First-principles data

compound & space group & method & result \\
\hline
Zr10Sn3Sb3 (zirconium tin antimonide) & P-62m & r2SCAN & electrons per atom (filled shells, Sb 5s) 1.4; band centre from the Fermi level (filled shells, Sb 5s) -10.59 eV; electrons per atom (filled shells, Sb 5p) 3.6; band centre from the Fermi level (filled shells, Sb 5p) -3.93 eV \\
K3Ce3MnS8 (potassium cerium manganese sulfide) & R-3m & HSE06 & calculated least direct gap 1.01 eV \\